Calculated properties

Mg4PbSiO8 (P3m1); r²SCAN; volume of the unit cell (14 atoms) 160.7 Å³